Within MS1, Ca₄TeSF₄ [C2/m, no. 12] (remark: doubtful: it includes the strain energy of another functional's geometry) is found to have an E_f of -3.09 eV/atom. Within DFT-LDA, PtPdNi₂SiGe₃ [Pm, no. 6] (remark: doubtful: it includes the strain energy of another functional's geometry) is found to have an E_f of -0.47 eV/atom. Within r2SCAN+rVV10, Li₂HgGa₂Cl₆ [P1̄, no. 2] is found to have an E_f of -1.38 eV/atom. Y₃Rh₄Ga₂ [C2/m, no. 12] was studied in r2SCAN meta-GGA, where its E_f equals -0.86 eV/atom. Within r2SCAN+rVV10, a random alloy of B0.75Al0.25N [P63/mmc] (remark: The cell didn't keep the structure that is given, since its atoms moved up to 1.1 Å from their sites, so its values are those of a distorted form) is found to have an E_f of -1.24 eV/atom. Ta2NbVO10 [Pm] was studied in r2SCAN meta-GGA, where its E_f equals -2.78 eV/atom. MgIn₆WO₁₂ [P1̄, no. 2] was studied in r2SCAN+U, where its E_f equals -2.02 eV/atom. Within HSE06 hybrid DFT, Ga₂AlIn₂Sb₅ [R3m, no. 160] is found to have an E_f of -0.23 eV/atom. Within DFT (PBEsol), Ag₃In₈Ga [P422, no. 89] is found to have an E_f of -0.03 eV/atom. Nb3VAu2 [C2/m] was studied in MS-B86bl (remark: doubtful: it includes the strain energy of another functional's geometry), where its E_f equals -0.15 eV/atom. Within r2SCAN+D3(BJ)-ATM, Sr₂Ag₂Se₃ [C2/m, no. 12] (remark: doubtful: it includes the strain energy of another functional's geometry) is found to have an E_f of -1.38 eV/atom. Mg₃Pt₂Ag [P4/mmm, no. 123] was studied in DFT (PBEsol), where its E_f equals -0.63 eV/atom.